{"compound": "GeBi2Te4", "space_group": "R-3m", "system": "substitutional Rh impurity at the Ge site, 1/4 substitution", "method": "HSE06 hybrid DFT", "remark": "doubtful: it includes the strain energy of another functional's geometry", "substitution energy [eV]": 0.01}
{"compound": "LiSmP4O12", "space_group": "C2/c", "method": "r2SCAN meta-GGA", "rms displacement along one axis at 298 K (Li) [Å]": 0.114, "rms displacement along one axis at 298 K (Sm) [Å]": 0.074, "rms displacement along one axis at 298 K (P) [Å]": 0.076, "rms displacement along one axis at 298 K (O) [Å]": 0.101}